| compound | theory | interfacial energy [J/m²] |
|---|---|---|
| Sc3FeC4 on GaN(10-10) | DFT-r2SCAN | 0.72 |
| ZnSe (001)–Y3Si5 interface | DFT-r2SCAN | -0.85 |